Computed values

crystal	symmetry	theory	unit-cell volume [Å³]	number of atoms in the cell
Ti5Ru8Ge3	Pm-3m	r2SCAN	223.4	16
tetragonal Pd₄Sr₂As₃	I4̄m2, #119	r2SCAN	375.4	18